Simulation summary

BaYCuTe3 (P21/m) | r²SCAN+rVV10 | volume of the unit cell 387.6 Å³ | number of formula units Z 2
H4Pb2CuO4Br2 (P4mm) | SevenNet-l3i5 (machine-learned potential) | unit cell volume (13 atoms) 215.6 Å³
hexagonal CaSiBr (P63/mmc) | r²SCAN+rVV10 | unit-cell volume 311.0 Å³ | number of atoms in the cell 12
cubic Ca4Al6WO16 (I-43m) | HSE06+D3 (remark: D3 may have made this false) | unit-cell volume (54 atoms) 804.1 Å³
orthorhombic AlVWO6 (Pbcn) | r²SCAN+U | conventional cell volume 361.1 Å³ | number of atoms in the cell 36 | volume per atom 10.03 Å³
orthorhombic BaAu2SnS4 (I222) | r²SCAN+rVV10 | cell volume V 415.2 Å³ | number of atoms in the cell 16 | volume per atom 25.95 Å³
CoCuAl2 (Pmn21) | EAM (force field) (remark: doubtful: it relaxed to a cell whose proportions differ from the given one's by over 8%) | cell volume V 111.8 Å³ | number of formula units Z 2 | volume per atom 13.98 Å³
tetragonal FePt2Ag (P4/mmm) | PBEsol | unit-cell volume 58.22 Å³ | number of atoms in the cell 4 | volume per atom 14.55 Å³